Simulation summary

## σ-Ni2P2O7 in P21/c
r²SCAN+U results
nearest-neighbour P–O distance: 1.52 Å
nearest-neighbour Ni–O distance: 2.03 Å

## tetragonal Mg-Y-Sn compound MgYSn2 in P4/mmm, +2.25% shear, axes [001] and [110]
HISS results
wavenumber of the lowest-lying optical phonon at the Brillouin zone centre (negative if imaginary): 85.69 cm-1